Computed values

Formula; Symmetry; Method; Distance to the convex hull [meV atom⁻¹]; Cohesive energy [eV/atom]; Mass density [g/cm3]
monoclinic GeSe6Si2; C2/c; r2SCAN+rVV10; 54; 3.70; 4.28